Computed values

Within DFT (r2SCAN), Ti₂AuSi₂ [P4/mbm, #127] is found to have a rigidity modulus of 88.8 GPa, a Young's modulus of elasticity of 224 GPa, a Poisson ratio of 0.26, a ρ_calc of 7.67 g/cm3, a bulk modulus (K) of 157 GPa and a Ranganathan–Ostoja-Starzewski anisotropy index of 0.46.